Calculated properties

Ti2InC in R3m by vdW-DF2 → unit cell volume (hexagonal axes) 193.5 Å³, number of atoms in the cell 12
YHfN2 in R-3m by r²SCAN+SOC → unit cell volume (hexagonal axes) 154.4 Å³, number of atoms in the cell 12
InB7N8 in Amm2 by rev-vdW-DF2 → volume of the unit cell (32 atoms) 311.9 Å³, volume per atom 9.745 Å³
CaPd4As3 in P4/mmm by r²SCAN → cell volume V (Z = 1) 145.2 Å³, volume per atom 18.15 Å³
YCu2Ga3 in P6/mmm by r²SCAN → unit-cell volume 96.78 Å³, number of formula units Z 1
In4PAs3 in Pc by LDA → cell volume (16 atoms) 430.9 Å³, volume per atom 26.93 Å³
AgGeF6 in P-1 by LDA (remark: doubtful) → volume of the unit cell (8 atoms) 93.42 Å³
K4SSe in R-3m by PET-OMAD-S (machine-learned potential) → cell volume V (hexagonal axes) 626.3 Å³, number of atoms in the cell 18